{"compound": "Cs2InF5", "space_group": "P4/mmm, No. 123", "system": "+1.5% biaxial strain in the (001) plane, other dimensions held", "method": "DFT-HSE06", "computed bandgap [eV]": 6.99}
{"compound": "CsNa2Bi", "space_group": "Pmmn", "method": "r2SCAN+rVV10", "computed bandgap [eV]": 0.42}
{"compound": "WO3", "space_group": "P21/c, No. 14", "method": "r2SCANh", "computed bandgap [eV]": 3.07, "measured": "WO3 (monoclinic, P21/c): band gap = 2.8 eV"}
{"compound": "Ca9Hg11O20", "space_group": "P-1, No. 2", "method": "r2SCAN0", "computed bandgap [eV]": 4.47}